## Mg$_{5}$Ir$_{4}$Sn (C2/m)
DFT (r2SCAN) results
L*: 80
CIE a*: 2
colour coordinate b*: 7
CIELAB chroma C*: 7